| crystal | space group | case | functional | lowest optical-branch frequency at the BZ center (negative for an imaginary mode) [1/cm] |
|---|---|---|---|---|
| LiI | P-3m1 | -0.5% uniaxial strain along [1-100] | r2SCAN+D3(BJ) | 47.35 |